Calculated properties

- Cr2Ir2CoNi (P-1), superlattice, 2/2 stacking: DFT (LDA) electronic density of states near the Fermi level (within about 0.4 eV) 0.942 states/eV per atom
- Ca3Pt4Zn7 (P-1), Mg substitutional on Zn (next to 3 Pt and 5 Zn), site fraction 1/14: DFT-PBEsol electronic density of states near the Fermi level (within about 0.4 eV) 0.387 states/eV per atom
- Hf4Cr3C2N5 (R3m): DFT (r2SCAN) electronic density of states near the Fermi level (within about 0.4 eV) 0.310 states/eV per atom, spin polarization near the Fermi level 27.56 %, maximum site-projected spin moment 2.580 Bohr magnetons
- Fe2CoPdNi4 (P4/mmm), 1 + 1 superlattice: DFT-PBEsol electronic density of states near the Fermi level (within about 0.4 eV) 0.854 states/eV per atom, spin polarization near the Fermi level -57.29 %, maximum site-projected spin moment 2.845 Bohr magnetons, spin-orbit-induced magnetic anisotropy energy (positive for an easy axis) 0.025 meV per atom, magnetocrystalline anisotropy energy density (positive for an easy axis) 0.357 MJ/m³, orbital moment of the most magnetic element 0.057 Bohr magnetons
- Ta2As3P (C2/m), Sb substituting for As (8-fold site), 1 in 18: SCAN+rVV10 electronic density of states near the Fermi level (within about 0.4 eV) 0.131 states/eV per atom
- NiAs-type AuSn, As substitutional on Au, site fraction 1/16: hybrid DFT (HSE06) electronic density of states near the Fermi level (within about 0.4 eV) 0.329 states/eV per atom
- Hf2ZrTi3N6 (C2/m), +1.6% uniaxial strain along [100], other dimensions held: r²SCAN+SOC electronic density of states near the Fermi level (within about 0.4 eV) 0.394 states/eV per atom, energy relative to the unstrained structure 3.995 meV per atom, uniaxial stress σ (positive in tension) 7.389 GPa
- NiPtSe4 (P1): rVV10 electronic density of states near the Fermi level (within about 0.4 eV) 0.437 states/eV per atom
- Ge2Te3 (P-31m): BEEF-vdW electronic density of states near the Fermi level (within about 0.4 eV) 0.495 states/eV per atom
- MoMnGaC (P63mc), B substituting for C, 1 in 8: DFT-PBEsol electronic density of states near the Fermi level (within about 0.4 eV) 0.526 states/eV per atom, spin polarization near the Fermi level -23.49 %, net spin magnetic moment per cell 16.09 Bohr magnetons, maximum site-projected spin moment 1.889 Bohr magnetons
- La2Pt3InSi4 (C222), As substitutional on Si (site 3 of 3), site fraction 1/12: r²SCAN+SOC electronic density of states near the Fermi level (within about 0.4 eV) 0.287 states/eV per atom
- CaYPt2 (P4/mmm), neutral Pt-on-Ca antisite defect, cell size N_atoms = 32: hybrid DFT (HSE06) electronic density of states near the Fermi level (within about 0.4 eV) 0.321 states/eV per atom